1. thallium lead zirconium selenide Tl2PbZrSe4 [No. 15]: r²SCAN+rVV10 energy above hull (E_hull) 0.0 meV atom⁻¹, cohesive energy 4.04 eV atom⁻¹, ρ_calc 7.56 g/cc, formation energy with SOC -0.903 eV atom⁻¹
2. Bi6ZnP2O14F2 [No. 15]: r2SCAN meta-GGA energy above hull (E_hull) 77 meV atom⁻¹, cohesive energy 4.33 eV atom⁻¹, ρ_calc 7.36 g/cc, formation energy with SOC -1.684 eV atom⁻¹
3. potassium thallium osmium chloride KTlOsCl6 [No. 5]: r²SCAN+rVV10 energy above hull (E_hull) 83 meV atom⁻¹, cohesive energy 3.35 eV atom⁻¹, ρ_calc 4.15 g/cc, formation energy with SOC -1.149 eV atom⁻¹
4. potassium mercury fluoride K2Hg3F8 [No. 12]: r2SCAN meta-GGA energy above hull (E_hull) 33 meV atom⁻¹, cohesive energy 2.79 eV atom⁻¹, ρ_calc 5.51 g/cc, formation energy with SOC -2.000 eV atom⁻¹
5. rubidium promethium uranium telluride Rb2PmUTe4 [No. 10]: r²SCAN+rVV10 (remark: 4f levels left out) energy above hull (E_hull) 0.0 meV atom⁻¹, ρ_calc 5.70 g/cc, net magnetic moment excluding 4f moments 3 μB per formula unit
6. indium vanadium oxide InV2O6 [No. 5]: r²SCAN+U energy above hull (E_hull) 57 meV atom⁻¹, ρ_calc 5.35 g/cc
7. rubidium indium plutonium oxide Rb2InPuO6 [No. 225]: r2SCAN meta-GGA energy above hull (E_hull) 31 meV atom⁻¹, cohesive energy 4.57 eV atom⁻¹, ρ_calc 6.99 g/cc, formation energy with SOC -2.215 eV atom⁻¹
8. PbCuCo2F8 [Cmmm]: r²SCAN+U energy above hull (E_hull) 85 meV atom⁻¹, ρ_calc 5.48 g/cc, formation energy with SOC -2.176 eV atom⁻¹